r2SCAN+rVV10 run on TlNpS2Cl (P21/m) finished: mean electron mass = 8.30 m_e
r2SCAN+U run on ZnVAs2O7 (P21/c) finished: mean electron mass = 9.50 m_e
r2SCAN+rVV10 run on triclinic ZrCl2 (zirconium dichloride) (#2) finished: mean electron mass = 3.40 m_e
r²SCAN run on SrGeF6 (R-3) finished: mean electron mass = 0.64 m_e
r2SCAN+rVV10 run on Na2CaCuBr5 (Cmc21) finished: mean electron mass = 0.32 m_e
r²SCAN run on KAsBrF3 (P-1) finished: mean electron mass = 2.60 m_e
GGA-PBEsol run on MgV2S4 (Pnnm), on the lattice of MgNb2S4 (remark: doubtful: the gap is so narrow that the bands may be inverted) finished: mean electron mass = 0.85 m_e
r²SCAN run on rhombohedral CaHPZn (#166) finished: mean electron mass = 0.43 m_e
r²SCAN run on trigonal Ac2BrH2P (#164) finished: mean electron mass = 0.41 m_e
r2SCAN+rVV10 run on trigonal F2O6PtS2 (#147) finished: mean electron mass = 39.00 m_e
PBEsol+D3(BJ) run on monoclinic C6H3Cl3 (#15), biaxially strained by -1.6% in the (001) plane finished: mean electron mass = 5.06 m_e
GGA-PBEsol run on Zr2Pt2GaSb (I-42d) (remark: doubtful) finished: mean electron mass = 0.93 m_e
r²SCAN run on trigonal AsHgO6V (#149) finished: mean electron mass = 1.10 m_e
r2SCAN+rVV10 run on CH6ClN2NaO2 (Pmn21) finished: mean electron mass = 0.58 m_e
r²SCAN run on monoclinic N2NaNp (#12) finished: mean electron mass = 5.30 m_e
r2SCAN+rVV10 run on orthorhombic P6Sn2Sr5 (#55) finished: mean electron mass = 0.18 m_e
r2SCAN+rVV10 run on rhombohedral LiPmTe2 (#166) finished: mean electron mass = 0.38 m_e
r²SCAN run on rhombohedral K3O8SnTl3 (#166) finished: mean electron mass = 0.36 m_e
HSE run on monoclinic K2Se5 (potassium pentaselenide) (#12) finished: mean electron mass = 0.54 m_e
r2SCAN+rVV10 run on triclinic CF3InO3S (#2) finished: mean electron mass = 1.70 m_e
r2SCAN+rVV10 run on KCuThSeS2 (Cmcm) finished: mean electron mass = 1.20 m_e
r²SCAN run on monoclinic Ga2Mg2N4Sr (#8) finished: mean electron mass = 0.23 m_e
r²SCAN run on monoclinic BRbS3 (#14) finished: mean electron mass = 2.60 m_e
HISS run on Sc2Ge2Se5 (Cm) (remark: doubtful) finished: mean electron mass = 0.62 m_e
r2SCAN+rVV10 run on monoclinic Ba3BiP (#14) finished: mean electron mass = 0.41 m_e
r²SCAN run on monoclinic K3Mg2RbSn2 (#6) finished: mean electron mass = 0.44 m_e
GGA-PBEsol run on rhombohedral ZnSiO3 (zinc metasilicate) (#161) finished: mean electron mass = 0.32 m_e
r²SCAN run on tetragonal CrGaO6Pd (#102) finished: mean electron mass = 0.90 m_e
GGA-PBEsol run on Zr2TiSnO8 (Pmma) finished: mean electron mass = 0.93 m_e
LDA (VWN) run on rhombohedral Br6Li2Pd (#148) finished: mean electron mass = 1.21 m_e
r²SCAN run on cubic F12Rb4TlZn3 (#229) finished: mean electron mass = 7.70 m_e
TASK run on orthorhombic O6Sb2Se (#68) (remark: doubtful) finished: mean electron mass = 0.63 m_e